Calculated properties

Formula, Space group, Theory, Remark, Result
Co3PdNi4, #25, optPBE-vdW, another spin order may be lower, magnetic moment 7.70 μB/formula unit
CuNi4Se5, #15, r2SCAN+rVV10, -, total magnetic moment 0.00 μB/formula unit
YSb2Te, P4/nmm, r2SCAN+rVV10, -, M_tot 0.00 μB per formula unit
NdAgHg, #187, r2SCAN+rVV10, 4f moments left out; the magnetic order is undecided, M_tot 0.07 μB per formula unit